BaTe2O6 (space group Cmcm) by DFT (r2SCAN) -> hole effective mass along the a axis 1.0 m₀, c-axis hole mass mh,c 4.8 m₀
LiAcNH (space group P4/nmm) by hybrid DFT (HSE06) -> calculated Eg (direct) 1.85 eV, calculated band gap with SOC 1.20 eV, calculated direct gap Eg,dir with spin-orbit coupling included 1.60 eV
YMg8Ag4 (space group I4/mmm) by DFT (r2SCAN) -> cell volume per atom 21 Å3/atom
La6BiAs5 (space group C2/m) by r2SCAN+rVV10 -> bulk elastic modulus 68 GPa